Computed values

With r2SCAN+U, we obtain for F6FeK2Tl (space group P21/c, No. 14) a magnitude of the Fe spin magnetic moment with spin-orbit coupling of 4.09 μB.

Calculations on ordered inverse spinel magnesium gallium oxide (space group P4122, No. 91) with r2SCAN yield an electronic band gap at the r2SCAN level without SOC of 3.68 eV.

With r2SCAN+rVV10, we obtain for In2SbTe (space group P4/mmm, No. 123) a 5s-projected electron count per In site in the occupied bands of 1.3, a centre of gravity of the occupied In 5s states with respect to the Fermi energy of -5.03 eV, a 5p-projected electron count per In site in the occupied bands of 1.7, a 5s-projected electron count per Sb site in the occupied bands of 1.6, a centre of gravity of the occupied Sb 5s states with respect to the Fermi energy of -8.97 eV and a 5p-projected electron count per Sb site in the occupied bands of 3.4.

With r2SCAN, we obtain for Mg5Ni9P7 (space group P-6, No. 174) a volume of 13 A^3/atom.

With r2SCAN+rVV10, we obtain for I4NbOTl (space group C2, No. 5) a calculated E_gap of 0.6 eV.

Calculations on MnZrF6 (manganese hexafluorozirconate) (space group Fm-3m, No. 225) (using the MnTiF6 cell parameters) with TPSS yield a largest local spin magnetic moment μ_spin of 4.579 μB.

With r2SCAN, we obtain for CoSb2Sm (space group P4/nmm, No. 129) a max. spin moment in a sphere (excl. 4f moments) of 1.36 μB.

With r2SCAN, we obtain for B6CaMo2 (space group Immm, No. 71) a shortest B–B bond length of 1.75 Å, a Mo–B nearest-neighbor distance of 2.23 Å and a Ca–B nearest-neighbor distance of 2.88 Å.

With HSE06+D3(BJ), we obtain for a sheet of ZrTi2Sn2S10 (space group C2/m) (1 layer) a surface EA of 5.6 eV.

With r2SCAN+rVV10 with HSE06 band edges, we obtain for S incorporated on the Cl sublattice in AgAuCl4 (silver tetrachloroaurate) (space group C2/c, No. 15) (Wyckoff position 8f (0.12, 0.02, 0.41), chemical potentials set by the host's decomposition products) a formation energy with the Fermi level at midgap of 0.90 eV.

Calculations on electrons in KScF4 (space group C2/m) with r2SCAN + SOC yield a thermopower at room temperature for a doping level of 1e+18 cm⁻³ of -672 uV/K, a thermopower at room temperature for a doping level of 1e+19 cm⁻³ of -473 uV/K, a thermopower at room temperature for a doping level of 1e+20 cm⁻³ of -272 uV/K and a thermopower at room temperature for a doping level of 1e+21 cm⁻³ of -54 uV/K.

Calculations on HfN2Sr (space group P4/nmm, No. 129) with r2SCAN yield a Froehlich coupling parameter of the electron polaron of 1.46, a conduction-band polaron binding energy of 74 meV, an electron-polaron mass m_pol of 0.56 m_e, a Fröhlich polaron coupling constant for holes of 2.03, a hole polaron binding energy of 104 meV and a hole effective mass including the polaron correction of 1.3 m_e.

Calculations on Ca8Mg5Zn (space group Cmmm, No. 65) (at 2 gigapascals) with PBEsol yield a volume of 29 A^3/atom.

Calculations on GeNb2V3 (space group P63/mmc, No. 194) with r2SCAN yield an ω_log (r2SCAN) of 17.7 meV, a λL (clean limit, r2SCAN) of 79 nm, a coherence length ξ of the defect-free superconductor calculated with the r2SCAN functional of 16 nm, a relative width of the superconducting gap distribution on the Fermi surface (r2SCAN functional) of 42 % and a r2SCAN product λ⟨ω²⟩ of EPC constant and mean square phonon frequency of 423 meV².

Calculations on Sc3SiB4 (space group P-6m2) with r2SCAN yield a volume of 12 A^3/atom.

Calculations on C14H13N3OS (space group P-1, No. 2) with HSE06 yield a calculated smallest direct gap of 3.49 eV and a calculated band gap with SOC of 3.43 eV.